formula  symmetry  functional  unit cell volume [Å³]  number of formula units Z
Ag2HgBr4  I-4  HSEsol  434.6  2
WMo2N3  P-6m2  PBEsol  59.77  1